NTi₄ in #221; r2SCAN; N_3d(EF) of Ti in states/(eV·Ti atom): 0.62; N_2p(EF) of N in states/(eV·N atom): 0.020
BiCaO₆Rh in #163; r2SCAN; N_3d(EF) of Ca in states/(eV·Ca atom): 0.029; N_6s(EF) of Bi in states/(eV·Bi atom): 0.032; N_6p(EF) of Bi in states/(eV·Bi atom): 0.030; N_4d(EF) of Rh in states/(eV·Rh atom): 0.89; N_2p(EF) of O in states/(eV·O atom): 0.17
LaSc4Ga5 in P4/mmm; r2SCAN; N_5d(EF) of La in states/(eV·La atom): 0.56; N_4f(EF) of La in states/(eV·La atom): 0.12; N_3d(EF) of Sc in states/(eV·Sc atom): 0.55; N_4s(EF) of Ga in states/(eV·Ga atom): 0.039; N_4p(EF) of Ga in states/(eV·Ga atom): 0.18
Nb2CAs MAX phase in P63/mmc; r2SCAN; N_4d(EF) of Nb in states/(eV·Nb atom): 0.53; N_2p(EF) of C in states/(eV·C atom): 0.078; N_4s(EF) of As in states/(eV·As atom): 0.016; N_4p(EF) of As in states/(eV·As atom): 0.15
Ti2Cr4Si3C3 in C2/c; r2SCAN; N_3d(EF) of Ti in states/(eV·Ti atom): 0.64; N_3d(EF) of Cr in states/(eV·Cr atom): 0.86; N_3p(EF) of Si in states/(eV·Si atom): 0.14; N_2p(EF) of C in states/(eV·C atom): 0.059
ordered RhGe₀.₂₅Si₀.₇₅ in #6; r2SCAN; N_4d(EF) of Rh in states/(eV·Rh atom): 0.43; N_4s(EF) of Ge in states/(eV·Ge atom): 0.034; N_4p(EF) of Ge in states/(eV·Ge atom): 0.16; N_3p(EF) of Si in states/(eV·Si atom): 0.14
ytterbium oxyselenide in #164; r2SCAN; N_5d(EF) of Yb in states/(eV·Yb atom): 0.058; N_4f(EF) of Yb in states/(eV·Yb atom): 1.90; N_2p(EF) of O in states/(eV·O atom): 0.097; N_4p(EF) of Se in states/(eV·Se atom): 0.53
Cu₂Ni₃Sc₄ in #12; r2SCAN; N_3d(EF) of Sc in states/(eV·Sc atom): 0.77; N_3d(EF) of Ni in states/(eV·Ni atom): 0.42; N_3d(EF) of Cu in states/(eV·Cu atom): 0.11
BPd₂RhSr in #123; r2SCAN; N_4d(EF) of Sr in states/(eV·Sr atom): 0.065; N_4d(EF) of Rh in states/(eV·Rh atom): 0.14; N_4d(EF) of Pd in states/(eV·Pd atom): 0.15; N_2p(EF) of B in states/(eV·B atom): 0.26
Mg5ZnIn2 in I4/mmm; r2SCAN; N_3d(EF) of Zn in states/(eV·Zn atom): 0.006; N_5s(EF) of In in states/(eV·In atom): 0.084; N_5p(EF) of In in states/(eV·In atom): 0.34
Ir₅ScY₄ in #123; r2SCAN; N_4d(EF) of Y in states/(eV·Y atom): 0.14; N_3d(EF) of Sc in states/(eV·Sc atom): 0.14; N_5d(EF) of Ir in states/(eV·Ir atom): 0.31
half-Heusler BiPdYb; r2SCAN+rVV10; N_5d(EF) of Yb in states/(eV·Yb atom): 0.41; N_4f(EF) of Yb in states/(eV·Yb atom): 4.85; N_4d(EF) of Pd in states/(eV·Pd atom): 0.29; N_6s(EF) of Bi in states/(eV·Bi atom): 0.014; N_6p(EF) of Bi in states/(eV·Bi atom): 0.56
InIr₂Sr₂ in #71; r2SCAN; N_4d(EF) of Sr in states/(eV·Sr atom): 0.19; N_5d(EF) of Ir in states/(eV·Ir atom): 0.43; N_5s(EF) of In in states/(eV·In atom): 0.015; N_5p(EF) of In in states/(eV·In atom): 0.29
AuHfRh in #107; r2SCAN; N_5d(EF) of Hf in states/(eV·Hf atom): 0.75; N_4d(EF) of Rh in states/(eV·Rh atom): 0.72; N_5d(EF) of Au in states/(eV·Au atom): 0.044
ordered CaNi₂As₁.₅P₀.₅ in #115; r2SCAN; N_3d(EF) of Ca in states/(eV·Ca atom): 0.28; N_3d(EF) of Ni in states/(eV·Ni atom): 0.77; N_4s(EF) of As in states/(eV·As atom): 0.056; N_4p(EF) of As in states/(eV·As atom): 0.44; N_3p(EF) of P in states/(eV·P atom): 0.33
Ba3InGaGe2 in Imm2; r2SCAN; N_5d(EF) of Ba in states/(eV·Ba atom): 0.51; N_5s(EF) of In in states/(eV·In atom): 0.037; N_5p(EF) of In in states/(eV·In atom): 0.23; N_4s(EF) of Ga in states/(eV·Ga atom): 0.040; N_4p(EF) of Ga in states/(eV·Ga atom): 0.27; N_4s(EF) of Ge in states/(eV·Ge atom): 0.008
Fe₁₄IrMn in #65; r2SCAN; N_3d(EF) of Mn in states/(eV·Mn atom): 0.53; N_3d(EF) of Fe in states/(eV·Fe atom): 0.52; N_5d(EF) of Ir in states/(eV·Ir atom): 0.28
Ag₂AlAu in #129; r2SCAN; N_4d(EF) of Ag in states/(eV·Ag atom): 0.045; N_5d(EF) of Au in states/(eV·Au atom): 0.083; N_3p(EF) of Al in states/(eV·Al atom): 0.31
Sr3Au2Zn2P4 in P-3m1; r2SCAN; N_4d(EF) of Sr in states/(eV·Sr atom): 0.091; N_5d(EF) of Au in states/(eV·Au atom): 0.009; N_3d(EF) of Zn in states/(eV·Zn atom): 0.001; N_3p(EF) of P in states/(eV·P atom): 0.022
Ca2PtGa3 in P63/mmc; r2SCAN; N_3d(EF) of Ca in states/(eV·Ca atom): 0.25; N_5d(EF) of Pt in states/(eV·Pt atom): 0.21; N_4s(EF) of Ga in states/(eV·Ga atom): 0.038; N_4p(EF) of Ga in states/(eV·Ga atom): 0.34
Mg16TiAl12 in I-43m; r2SCAN; N_3d(EF) of Ti in states/(eV·Ti atom): 2.18; N_3p(EF) of Al in states/(eV·Al atom): 0.33
Al₆TaZr in #123; r2SCAN; N_4d(EF) of Zr in states/(eV·Zr atom): 0.53; N_5d(EF) of Ta in states/(eV·Ta atom): 0.53; N_3p(EF) of Al in states/(eV·Al atom): 0.074
Al₄CaZn₂ in #65; r2SCAN; N_3d(EF) of Ca in states/(eV·Ca atom): 0.26; N_3d(EF) of Zn in states/(eV·Zn atom): 0.008; N_3p(EF) of Al in states/(eV·Al atom): 0.24
LaRhSn₃ in #10; r2SCAN; N_5d(EF) of La in states/(eV·La atom): 0.68; N_4f(EF) of La in states/(eV·La atom): 0.075; N_4d(EF) of Rh in states/(eV·Rh atom): 0.57; N_5s(EF) of Sn in states/(eV·Sn atom): 0.030; N_5p(EF) of Sn in states/(eV·Sn atom): 0.30